MoLi2Cl6 [R-3] | r2SCAN+U+rVV10 shifted to the HSE06 gap | calculated onset energy in excess of the band gap Eg: 0.26 eV | photon energy at which the direct absorption coefficient reaches 10 μm⁻¹: 3.63 eV | absorption coefficient at 589 nm from direct transitions: 2.2 per μm | photovoltaic efficiency limit of a 0.5 μm film from direct optical transitions: 23.3 %
Ta2MnBa3O9 [P-3m1] | r2SCAN+U | rms vibrational amplitude of barium along a single axis at T = 298 K: 0.080 angstrom | rms vibrational amplitude of manganese along a single axis at T = 298 K: 0.071 angstrom | rms vibrational amplitude of tantalum along a single axis at T = 298 K: 0.055 angstrom | rms vibrational amplitude of oxygen along a single axis at T = 298 K: 0.090 angstrom
HgNaK2F6 [P2_1/c] | DFT (r2SCAN) | Hg-site μ_spin magnitude (incl. SOC): 0.33 Bohr magnetons | total spin magnetization with SOC: 0.97 μB per formula unit
NpScO4 [Cmmm] | DFT (r2SCAN) | ΔE_hull: 45 meV/atom | cohesive energy (E_coh): 6.80 eV per atom | density: 7.22 g/cc | formation energy with SOC: -3.533 eV per atom
Hf4InC2Bi [P-6m2] | DFT (r2SCAN) | nearest-neighbour Hf–C distance: 2.28 angstrom | nearest-neighbour Hf–Bi distance: 3.09 angstrom | nearest-neighbour Hf–In distance: 3.13 angstrom
Hg-1223 (HgCu3Ca2Ba2O8) | r2SCAN+U | Ca quadrupolar coupling constant CQ (absolute value): 1.05 MHz | highest ν_NQR(Ca): 0.225 MHz
Ag3Mg2Sc [P4/mmm] | DFT (r2SCAN) | real dielectric function ε1(633 nm): -8.4 | imaginary part of the dielectric function at 633 nm: 12
Sc3IrAl3Ge2 [P-62m] | DFT (r2SCAN) | N(EF): 0.27 per eV per atom
HfZrS [P3m1] | DFT (r2SCAN) | perceptual lightness L*: 76 | CIELAB a*: -8 | yellowness (b*): 2 | chroma C*: 8
PtRbO6Br [P312] | HSE06+BSE | E_opt (first bright exciton): 2.129 eV
PtRh2YB [P4/mmm] | DFT (r2SCAN) | average phonon frequency of the Y atoms: 152 cm^-1 | average phonon frequency of the Rh atoms: 143 cm^-1 | average phonon frequency of the Pt atoms: 103 cm^-1 | average phonon frequency of the B atoms: 542 cm^-1
SrGeS2 [Pm] | DFT (r2SCAN) | bandgap pressure coefficient αP: -11.5 meV/GPa | calculated hydrostatic deformation potential of the gap (dE_g/dlnV): 0.54 eV | calculated V(∂Eg^dir/∂V): 0.44 eV | inverse volume compressibility: 47.1 GPa
TiPdO4 [I4_1md], O vacancy, site 8b, x/a = 0, y/b = 0.3, z/c = 0.5 | r2SCAN with HSE06 band edges (remark: further charges may be stable) | zero-phonon line for hole capture in charge state 0: 1.41 eV | lattice reorganization energy λ (h⁺ capture, initial q = 0): 0.50 eV | avg. phonon energy (h⁺ capture at q = 0): 27 meV | lower-bound Huang-Rhys factor for capture of a hole by the defect with charge 0: 18.5 | classical energy barrier for hole capture by multiphonon emission at charge 0: 0.41 eV | Eem (radiative h⁺ capture, initial charge 0): 0.91 eV
BaHI [P4/nmm] | r2SCAN+rVV10 | density: 5.16 g/cc | energy relative to competing phases: -51 meV/atom | cohesive energy (E_coh): 3.47 eV per atom [experimental value: density = 4.8 g/cm³ (PbClF type, 298 K)]
SnAg5 [C2] | WC | density of states within about 0.2 eV of the Fermi energy: 0.283 states/eV per atom
RhScO3 [P2_1/c] | DFT (r2SCAN) | C11: 360 GPa | C12: 132 GPa | C13: 184 GPa | C22: 351 GPa | C23: 129 GPa | C33: 367 GPa